Calculated properties

MgHg2Se2S (Cmc21, #36)
functional: r²SCAN and r²SCAN+rVV10
remark: signs depend on the cell's orientation
linear electrooptic coefficient r33 (electronic only): -3.65 pm/V
linear electrooptic coefficient r23 (electronic only): 2.40 pm/V
linear electrooptic coefficient r42 (electronic only): 2.40 pm/V
linear electrooptic coefficient r13 (electronic only): 2.08 pm/V
linear electrooptic coefficient r51 (electronic only): 2.09 pm/V

NiAgCu6 (P2/m, #10)
functional: LDA
remark: doubtful: it includes the strain energy of another functional's geometry
formation energy per atom: 0.1 eV/atom